DFT results

[r2SCAN] TiP2O7 [Pa-3]: bulk modulus divided by modulus of rigidity = 2.33, compressional wave velocity = 8.82 km/s, transverse acoustic velocity = 4.61 km/s, average sound speed v_avg = 5.16 km/s, Debye temperature = 645 K, minimum lattice contribution to the thermal conductivity = 1.8 W/(m·K)
[r2SCAN] Y5Cu4Ag [P4/mmm] (remark: metallic, and in good metals electrons carry most of the heat): bulk modulus divided by modulus of rigidity = 2.08, compressional wave velocity = 4.41 km/s, transverse acoustic velocity = 2.38 km/s, average sound speed v_avg = 2.66 km/s, Debye temperature = 285 K, minimum lattice contribution to the thermal conductivity = 0.66 W/(m·K)
[r2SCAN] Nb2Ni3Ge [P63/mmc] (remark: metallic, and in good metals electrons carry most of the heat): bulk modulus divided by modulus of rigidity = 1.96, compressional wave velocity = 6.31 km/s, transverse acoustic velocity = 3.48 km/s, average sound speed v_avg = 3.87 km/s, Debye temperature = 487 K, minimum lattice contribution to the thermal conductivity = 1.3 W/(m·K)
[r2SCAN+rVV10] C20H14ClN [P-1]: bulk modulus divided by modulus of rigidity = 2.64, compressional wave velocity = 3.30 km/s, transverse acoustic velocity = 1.66 km/s, average sound speed v_avg = 1.86 km/s, Debye temperature = 256 K, minimum lattice contribution to the thermal conductivity = 0.79 W/(m·K)
[r2SCAN+rVV10] La6Bi3SbSe2 [C2/m] (remark: metallic, and in good metals electrons carry most of the heat): bulk modulus divided by modulus of rigidity = 1.79, compressional wave velocity = 3.80 km/s, transverse acoustic velocity = 2.15 km/s, average sound speed v_avg = 2.39 km/s, Debye temperature = 221 K, minimum lattice contribution to the thermal conductivity = 0.44 W/(m·K)
[r2SCAN] Ag3SnP7 [P21/m]: bulk modulus divided by modulus of rigidity = 1.93, compressional wave velocity = 4.98 km/s, transverse acoustic velocity = 2.76 km/s, average sound speed v_avg = 3.07 km/s, Debye temperature = 337 K, minimum lattice contribution to the thermal conductivity = 0.79 W/(m·K)
[r2SCAN] BaCa4Co2N4 [P4/ncc]: bulk modulus divided by modulus of rigidity = 2.02, compressional wave velocity = 5.60 km/s, transverse acoustic velocity = 3.06 km/s, average sound speed v_avg = 3.41 km/s, Debye temperature = 381 K, minimum lattice contribution to the thermal conductivity = 0.92 W/(m·K)
[r2SCAN] BaAg2O4 [I41/a]: bulk modulus divided by modulus of rigidity = 3.15, compressional wave velocity = 4.58 km/s, transverse acoustic velocity = 2.16 km/s, average sound speed v_avg = 2.43 km/s, Debye temperature = 293 K, minimum lattice contribution to the thermal conductivity = 0.81 W/(m·K)
[r2SCAN] LaScNiP2 [P63mc]: bulk modulus divided by modulus of rigidity = 1.59, compressional wave velocity = 6.20 km/s, transverse acoustic velocity = 3.63 km/s, average sound speed v_avg = 4.03 km/s, Debye temperature = 449 K, minimum lattice contribution to the thermal conductivity = 1.1 W/(m·K)
[r2SCAN] Zn3CrN4 [Pmn21]: bulk modulus divided by modulus of rigidity = 2.46, compressional wave velocity = 6.83 km/s, transverse acoustic velocity = 3.51 km/s, average sound speed v_avg = 3.93 km/s, Debye temperature = 521 K, minimum lattice contribution to the thermal conductivity = 1.5 W/(m·K)
[r2SCAN+rVV10] TlSmS2 [R-3m]: bulk modulus divided by modulus of rigidity = 1.78, compressional wave velocity = 3.70 km/s, transverse acoustic velocity = 2.09 km/s, average sound speed v_avg = 2.33 km/s, Debye temperature = 231 K, minimum lattice contribution to the thermal conductivity = 0.49 W/(m·K)
[r2SCAN+U] Mg3Ni3PtO8 [R-3m]: bulk modulus divided by modulus of rigidity = 1.72, compressional wave velocity = 6.72 km/s, transverse acoustic velocity = 3.85 km/s, average sound speed v_avg = 4.28 km/s, Debye temperature = 591 K, minimum lattice contribution to the thermal conductivity = 1.7 W/(m·K)
[r2SCAN] Ni2Cu7Zn3 [I4/mmm] (remark: metallic, and in good metals electrons carry most of the heat): bulk modulus divided by modulus of rigidity = 2.87, compressional wave velocity = 5.09 km/s, transverse acoustic velocity = 2.48 km/s, average sound speed v_avg = 2.79 km/s, Debye temperature = 366 K, minimum lattice contribution to the thermal conductivity = 1.1 W/(m·K)
[r2SCAN+rVV10] Ba2O [P4/nmm]: bulk modulus divided by modulus of rigidity = 2.81, compressional wave velocity = 2.70 km/s, transverse acoustic velocity = 1.33 km/s, average sound speed v_avg = 1.49 km/s, Debye temperature = 129 K, minimum lattice contribution to the thermal conductivity = 0.25 W/(m·K)
[r2SCAN] Nb2Te3 [P21/m] (remark: metallic, and in good metals electrons carry most of the heat): bulk modulus divided by modulus of rigidity = 1.44, compressional wave velocity = 3.32 km/s, transverse acoustic velocity = 2.00 km/s, average sound speed v_avg = 2.21 km/s, Debye temperature = 224 K, minimum lattice contribution to the thermal conductivity = 0.47 W/(m·K)
[r2SCAN] Y5Ge2Sb [I4/mcm] (remark: metallic, and in good metals electrons carry most of the heat): bulk modulus divided by modulus of rigidity = 1.69, compressional wave velocity = 4.55 km/s, transverse acoustic velocity = 2.62 km/s, average sound speed v_avg = 2.91 km/s, Debye temperature = 292 K, minimum lattice contribution to the thermal conductivity = 0.62 W/(m·K)
[r2SCAN] MnPd2Zn [Pmmm] (remark: metallic, and in good metals electrons carry most of the heat): bulk modulus divided by modulus of rigidity = 2.42, compressional wave velocity = 4.92 km/s, transverse acoustic velocity = 2.54 km/s, average sound speed v_avg = 2.84 km/s, Debye temperature = 348 K, minimum lattice contribution to the thermal conductivity = 0.94 W/(m·K)
[r2SCAN] Ca2InGaS5 [Cmc21]: bulk modulus divided by modulus of rigidity = 2.60, compressional wave velocity = 4.63 km/s, transverse acoustic velocity = 2.34 km/s, average sound speed v_avg = 2.62 km/s, Debye temperature = 280 K, minimum lattice contribution to the thermal conductivity = 0.67 W/(m·K)
[r2SCAN+U] KVP2O7 [P21/c]: bulk modulus divided by modulus of rigidity = 1.37, compressional wave velocity = 6.09 km/s, transverse acoustic velocity = 3.70 km/s, average sound speed v_avg = 4.09 km/s, Debye temperature = 515 K, minimum lattice contribution to the thermal conductivity = 1.3 W/(m·K)
[r2SCAN] NaLa(CO3)2 [Pmc21]: bulk modulus divided by modulus of rigidity = 2.28, compressional wave velocity = 5.56 km/s, transverse acoustic velocity = 2.93 km/s, average sound speed v_avg = 3.27 km/s, Debye temperature = 426 K, minimum lattice contribution to the thermal conductivity = 1.2 W/(m·K)
[r2SCAN] Ba2OF2 [P42/mcm]: bulk modulus divided by modulus of rigidity = 2.55, compressional wave velocity = 3.35 km/s, transverse acoustic velocity = 1.70 km/s, average sound speed v_avg = 1.91 km/s, Debye temperature = 195 K, minimum lattice contribution to the thermal conductivity = 0.44 W/(m·K)
[r2SCAN] Zr5Fe4Ru [P4/mmm] (remark: metallic, and in good metals electrons carry most of the heat): bulk modulus divided by modulus of rigidity = 2.20, compressional wave velocity = 5.34 km/s, transverse acoustic velocity = 2.84 km/s, average sound speed v_avg = 3.17 km/s, Debye temperature = 372 K, minimum lattice contribution to the thermal conductivity = 0.95 W/(m·K)
[r2SCAN] Y2SeF4 [R-3m]: bulk modulus divided by modulus of rigidity = 2.34, compressional wave velocity = 5.75 km/s, transverse acoustic velocity = 3.00 km/s, average sound speed v_avg = 3.36 km/s, Debye temperature = 412 K, minimum lattice contribution to the thermal conductivity = 1.1 W/(m·K)
[r2SCAN+rVV10] BaAl4Te7 [Pc]: bulk modulus divided by modulus of rigidity = 2.12, compressional wave velocity = 3.09 km/s, transverse acoustic velocity = 1.66 km/s, average sound speed v_avg = 1.86 km/s, Debye temperature = 171 K, minimum lattice contribution to the thermal conductivity = 0.34 W/(m·K)
[r2SCAN+rVV10] Sn3As2Se6 [P-3]: bulk modulus divided by modulus of rigidity = 3.18, compressional wave velocity = 3.07 km/s, transverse acoustic velocity = 1.45 km/s, average sound speed v_avg = 1.63 km/s, Debye temperature = 160 K, minimum lattice contribution to the thermal conductivity = 0.36 W/(m·K)
[r2SCAN+U] Co3Sb(PO4)4 [Pm]: bulk modulus divided by modulus of rigidity = 1.22, compressional wave velocity = 5.40 km/s, transverse acoustic velocity = 3.38 km/s, average sound speed v_avg = 3.72 km/s, Debye temperature = 491 K, minimum lattice contribution to the thermal conductivity = 1.3 W/(m·K)
[r2SCAN] HoNi2P2 [I4/mmm] (remark: metallic, and in good metals electrons carry most of the heat): bulk modulus divided by modulus of rigidity = 1.74, compressional wave velocity = 5.86 km/s, transverse acoustic velocity = 3.34 km/s, average sound speed v_avg = 3.71 km/s, Debye temperature = 461 K, minimum lattice contribution to the thermal conductivity = 1.2 W/(m·K)
[r2SCAN+U] Ni5(PO4)4 [P-1]: bulk modulus divided by modulus of rigidity = 1.87, compressional wave velocity = 5.94 km/s, transverse acoustic velocity = 3.32 km/s, average sound speed v_avg = 3.69 km/s, Debye temperature = 488 K, minimum lattice contribution to the thermal conductivity = 1.4 W/(m·K)
[r2SCAN] Bi2GeO5 [Cmc21]: bulk modulus divided by modulus of rigidity = 1.50, compressional wave velocity = 3.96 km/s, transverse acoustic velocity = 2.35 km/s, average sound speed v_avg = 2.61 km/s, Debye temperature = 317 K, minimum lattice contribution to the thermal conductivity = 0.81 W/(m·K)
[r2SCAN] MgPdSn4 [I4/mcm] (remark: metallic, and in good metals electrons carry most of the heat): bulk modulus divided by modulus of rigidity = 4.38, compressional wave velocity = 3.20 km/s, transverse acoustic velocity = 1.34 km/s, average sound speed v_avg = 1.51 km/s, Debye temperature = 157 K, minimum lattice contribution to the thermal conductivity = 0.40 W/(m·K)
[r2SCAN] BiSc2TeO8 [Cmmm] (remark: metallic, and in good metals electrons carry most of the heat): bulk modulus divided by modulus of rigidity = 2.09, compressional wave velocity = 6.80 km/s, transverse acoustic velocity = 3.68 km/s, average sound speed v_avg = 4.10 km/s, Debye temperature = 525 K, minimum lattice contribution to the thermal conductivity = 1.5 W/(m·K)
[r2SCAN+rVV10] Ca3BiP [Pm-3m]: bulk modulus divided by modulus of rigidity = 1.34, compressional wave velocity = 4.62 km/s, transverse acoustic velocity = 2.83 km/s, average sound speed v_avg = 3.12 km/s, Debye temperature = 295 K, minimum lattice contribution to the thermal conductivity = 0.58 W/(m·K)